According to HSE06, the (001) facet of ZnC₄N₂S₄O₈F₁₂ (Zn(TFSI)2) (P2₁/c) (F (out of NOF) termination above F, CF, NO (out of NOF), S, OF, S, O, C, O, ZnF₄, O, C, O, S, OF, S and NOF, from the bulk band edges) has a surface ionization potential of 8.96 eV.

At the HSE06 level, the (100) S₈SnV₄ surface (F4̄3m) (2 S termination above 2 S and 2 V, from the bulk band edges) shows a surface ionization potential of 6.11 eV.

At the r2SCAN level, the (010) surface of MgCd2S3 (Immm) (10.7 Å film) shows a surface ionization potential of 5.39 eV.

According to r2SCAN, the (001) AgCu₂SbSe₄ surface (I4̄2m) has a surface ionization potential of 5.10 eV.

According to r2SCAN, the (112̄0) ordered Cs₀.₅K₀.₅CdSb surface (P3̄m1) (thickness t = 4.8 Å) has a surface ionization potential of 3.08 eV.

At the HSE06 level, the (103) Cu₂MgSnTe₄ surface (I4̄) (Te termination above Cu, from the bulk band edges) shows a surface ionization potential of 5.59 eV.

According to r2SCAN, the (011) surface of MgNb2O4 (Pbcm) (ending in Nb over 2 O, from the bulk band edges) has a surface ionization potential of 3.34 eV.

According to HSE06, the (110) surface of Ca4BiSbO (I4mm) (ending in half a plane of Ca over Ca2BiSbO, from the bulk band edges) has a surface ionization potential of 2.73 eV.

According to HSE06, the (112̄) facet of Fe₂TiO₅ (ferric titanate) (C2/c) (O termination above O, from the bulk band edges) has a surface ionization potential of 8.08 eV.

According to r2SCAN+rVV10, the (010) O₂₀Sn₇Ti₃ surface (Cmmm) has a surface ionization potential of 7.61 eV.

At the r2SCAN level, the (001) O₈Sn₃Ti surface (Immm) (2 O termination above TiSn₃O₄, from the bulk band edges) shows a surface ionization potential of 7.72 eV.

According to HSE06, the (310) AuBiNa₂ surface (Cmcm) (Bi termination above Na, from the bulk band edges) has a surface ionization potential of 3.75 eV.

According to r2SCAN+rVV10, the (010) surface of KBiP2S7 (P21/c) (ending in S over KS, from the bulk band edges) has a surface ionization potential of 5.88 eV.

According to r2SCAN, the (110) surface of In2SnTe (I-42d) has a surface ionization potential of 4.65 eV.

According to r2SCAN, the (110) facet of Gd₂Ti₂O₇ (gadolinium titanate) (C2/m) (O termination above O and Gd, from the bulk band edges) has a surface ionization potential of 7.03 eV.

According to r2SCAN, the (100) Ca₂O₄Ti surface (Pnma) (Ca termination above 2 O, from the bulk band edges) has a surface ionization potential of 4.72 eV.